Simulation summary

formula; space group; theory; lightness in the CIE L*a*b* color space; a* value; CIELAB yellow-blue coordinate b*; C*ab
Cu12Zn3Ge (copper zinc germanide); P4/mmm, no. 123; r2SCAN meta-GGA; 87; 3; 15; 16